Computed values

MnP<sub>2</sub>O<sub>7</sub> (space group P-1) by r2SCAN+U → elastic constant C<sub>45</sub> -25.6 GPa, elastic constant C<sub>46</sub> -12.7 GPa, elastic constant C<sub>56</sub> 16.7 GPa